Computed values

Calculations on Cu2Au2Ag (C2/c) with r²SCAN yield a shortest bond length from Ag to its first coordination sphere of 2.683 Å and a maximum first-shell Ag–neighbour separation r_max of 2.860 Å.